DFT results

At the vdW-DF-cx level, monoclinic B₂Ba₂MnO₆ [C2/m, #12] (spins antiparallel between neighbouring (010) planes) (remark: doubtful: it includes the strain energy of another functional's geometry) shows an energy relative to the FM-initialized state of -12.96 meV per Mn atom.